DFT results

Formula  Symmetry  Case  Method  Remark  Result
crystalline Zr3NbN4 on amorphous Al2O3  -  -  r²SCAN with HSE06 band edges  a learned potential made the glass; doubtful  barrier height Φ$_{Bp}$ 5.138 eV
Mn4AlSnC2  P-6m2  neutral C vacancy, 32-atom cell, from the pure elements  HSE06  not the ground state; doubtful: it includes the strain energy of another functional's geometry  formation energy -0.60 eV
CuRh$_{2}$Y$_{3}$  P4/mmm  -  r²SCAN  -  average volume per atom 20.3 Å^3/atom
NiGa2O4  P4122  -  r²SCAN+U  -  VB1–VB2 splitting in the spin channel of the VBM 0.00 eV
Sc2SeS2  Immm  at 300 K  r²SCAN  -  Λ$_{median}$ of heat-carrying phonons 39 nm; v$_{median}$ of heat-carrying phonons 2.9 km s⁻¹; median relaxation time τ of the heat carriers 14 ps
PtRhMo  I4mm  (110)-oriented surface, 7.7-Å-thick slab  BEEF-vdW  -  WF 5.05 eV
AgZn2GaSe4  Pm  -  r²SCAN  -  imaginary dielectric function ε$_{2}$ (interband only) at 3 eV 3.4; imaginary dielectric function ε$_{2}$ (interband only) at 5 eV 8.5
SnAu$_{4}$AgMg$_{2}$  R$\bar{3}$m  -  r²SCAN  -  number of 5p electrons per tin atom in filled states 3.3; E$_{F}$-referenced center of mass of the occupied Sn 5p partial DOS -4.01 eV